Compound  Symmetry  Method  Remark  Result  lab value
Li3AgCl4  Pm-3m  PBEsol  doubtful  mode-averaged Grüneisen parameter at room temperature 2.245; heat capacity Cp at room temperature 204.88 J/(mol K)  -
sphalerite-type CdSe  -  PBEsol  -  mode-averaged Grüneisen parameter at room temperature 0.401; heat capacity Cp at room temperature 48.18 J/(mol K); S(298.15 K) 86.26 J/(mol K)  CdSe (P63mc): heat capacity 48.8 J/(mol K) (300 K); CdSe (α, P63mc): standard entropy 86.5 J/(mol K) (298 K)